Simulation summary

MACE-MPA-0 (machine-learned potential) predicts that hexagonal B2C6La in P6/mmm, No. 191 has a cell volume V (Z = 1) of 108.7 Å³.